First-principles data

crystal  symmetry  method  remark  formation energy [eV/atom]
PbHg6Te7  R3m  r2SCAN meta-GGA  -  -0.19
Y2CoIn8  P4/mmm  r2SCAN meta-GGA  -  -0.39
YRh2GaPb  P4/nmm  HSE06 hybrid DFT  doubtful: it relaxed to a cell whose proportions differ from the given one's by over 8%  -0.70
CrPt  Pmma  DFT (PBEsol)  not the ground state; doubtful  -0.21
HfNiGe  P63mc  DFT (PBEsol)  -  -0.80
C16H12CuN4O4  C2/c  r2SCAN+rVV10  -  -0.22
HfZrN  Pmn21  r2SCAN meta-GGA  -  -1.37
WCo  P4/mmm  r2SCAN meta-GGA  -  0.13
ordered HgSe0.75Te0.25  Pmm2  DFT (PBEsol)  -  -0.19
NdYIn2Al4  P4/mmm  DFT (PBEsol)  -  -0.42
CsCeGeTe3  Cmcm  r2SCAN+rVV10  -  -1.04
CsTmCdTe3  Cmcm  rev-vdW-DF2  -  -1.07